Simulation summary

* Cd2OSe (I-42d, #122), Al_i: a hydrogen-like model (on r2SCAN's band mass) (remark: a hydrogen-like estimate) EC − ED 0.01 eV, trap depth of the deepest defect level, relative to the nearest band edge 0.07 eV
* dihafnium sulfide (P-3m1, #164): DFT-PBEsol phonon-limited basal-plane resistivity at 300 K 31.32 uOhm cm, ρc (phonon-limited, 300 K) 14.29 uOhm cm, λep 0.210, electronic mean free path ℓ at 300 K 11.63 nm
* a-P–Se (10 at.% P and 90 at.% Se): r2SCAN with HSE06's shift (remark: a learned potential made the glass) refractive index at 1550 nm 2.713
* Rh4SnVZn2 (P4/mmm, #123): DFT-r2SCAN electronic density of states N(EF) with SO coupling 0.27 per eV per atom
* Hf6NO (P-3, #147): MACE-MPA-0 (machine-learned potential) vt (polycrystal) 2.242 km s⁻¹, Debye temperature from elastic constants 289.4 K
* Y3Ge5(011) on BaTe3(001): r2SCAN+rVV10 with HSE06 band edges (remark: this method failed a lab check: a barrier's change between two metals on one substrate) φBn 0.504 eV, φBp 0.879 eV
* Ag5AuMg2 (Pbam, #55): DFT-r2SCAN average QTAIM charge of Mg 1.58 e, average QTAIM charge of Ag -0.42 e, average QTAIM charge of Au -1.07 e
* CCrGaMn (P-3m1, #164): DFT-r2SCAN ρλ product along the least favorable axis 52.6 ×10⁻¹⁶ Ω m²
* La2Cr2Ge2N (C2/m): DFT-r2SCAN electronic density of states at the Fermi level N(EF) 0.26 per eV per atom
* RaSe7Tl4 (Pc, #7): r2SCAN+rVV10 net spin moment 0.00 μ_B/atom
* IrTeY2 (R3m, #160): r2SCAN+rVV10 electron occupation of the 5p subshell per tellurium atom 4.6, normalized first moment of the occupied Te 5p projected density of states about EF -3.18 eV
* Dy9O5Sb5 (P4/n, #85): DFT-r2SCAN electron occupation of the 2p subshell per oxygen atom 4.9, normalized first moment of the occupied O 2p projected density of states about EF -6.11 eV